First-principles data

With DFT-r2SCAN, we obtain for Sc4Co7Ge (P-3m1) a cell volume (12 atoms) of 169.2 Å³. With PBE+U, we obtain for NiAgNa2F6 (P21/c) a cell volume of 264.8 Å³ and a number of atoms in the cell of 20. With PET-OMat-S (machine-learned potential), we obtain for Zr4CoPt (P4/mcc) a cell volume (12 atoms) of 233.8 Å³ and a volume per atom of 19.48 Å³. Calculations on GaNiTi4N2 (P-6m2) with DFT-r2SCAN yield a cell volume (Z = 1) of 99.06 Å³ and a volume per atom of 12.38 Å³. Calculations on MoWFe2S8 (Imm2) with r²SCAN+D3(BJ) (remark: doubtful) yield a cell volume of 414.5 Å³ and a number of atoms in the cell of 24. With DFT-r2SCAN, we obtain for rock-salt HfN a cell volume of 92.69 Å³ and a number of atoms in the cell of 8. Calculations on Pb5Bi3Te10 (P-3m1) with DFT-r2SCAN yield a cell volume of 640.3 Å³, a number of atoms in the cell of 18 and a volume per atom of 35.57 Å³. Calculations on Y2PN2 (I4/mmm) with BEEF-vdW yield a cell volume of 173.7 Å³ and a number of formula units Z of 2. Calculations on half-Heusler PdYSb (F-43m) with DFT-r2SCAN yield a cell volume of 284.5 Å³ and a number of formula units Z of 4. Calculations on AlScO3 (R3c) with DFT-r2SCAN yield a cell volume (hexagonal axes, Z = 6) of 292.8 Å³. Calculations on SnGe (Fmmm) with SevenNet-0 (machine-learned potential) yield a cell volume of 385.8 Å³, a number of formula units Z of 8 and a volume per atom of 24.11 Å³. With PET-OMAD-S+D3(BJ) (machine-learned potential), we obtain for Bi2AsSe2 (C2/m) a cell volume of 499.9 Å³, a number of formula units Z of 4 and a volume per atom of 24.99 Å³. With DFT-HSE06, we obtain for delafossite CrCuO2 a cell volume (hexagonal axes) of 131.2 Å³ and a number of atoms in the cell of 12. Calculations on LuNaO2 (I41/amd) with DFT-r2SCAN yield a cell volume of 203.2 Å³ and a number of formula units Z of 4. With SevenNet-0 (machine-learned potential), we obtain for Zn3Cd2Mg2O7 (R3m) a cell volume (hexagonal axes, Z = 3) of 571.6 Å³. Calculations on ordered Zr0.5Ti0.5Si (Pmc21) with PET-OMat-S (machine-learned potential) yield a cell volume of 131.6 Å³ and a number of atoms in the cell of 8. With DFT-r2SCAN, we obtain for GaBaN (Cm) a cell volume (12 atoms) of 288.0 Å³. With PET-OMAD-S (machine-learned potential), we obtain for VTa2C3 (Immm) a cell volume (12 atoms) of 123.6 Å³. With DFT-r2SCAN, we obtain for AlIr2Mo (P4/mmm) a cell volume (4 atoms) of 56.35 Å³. Calculations on U2CeO6 (P-3m1) with r²SCAN+U yield a cell volume of 122.7 Å³ and a number of atoms in the cell of 9. Calculations on AlIn3As4 (P-43m) with DFT-PBEsol yield a cell volume (8 atoms) of 219.3 Å³. Calculations on NiCsI3 (P63/mmc) with MACE-MPA-0 (machine-learned potential) yield a cell volume (10 atoms) of 400.6 Å³. Calculations on CoMoVTi (F-43m) with MACE-MPA-0 (machine-learned potential) yield a cell volume of 220.0 Å³, a number of atoms in the cell of 16 and a volume per atom of 13.75 Å³. Calculations on CaMgSi2P4 (I-4) with DFT-r2SCAN yield a cell volume of 340.0 Å³, a number of formula units Z of 2 and a volume per atom of 21.25 Å³.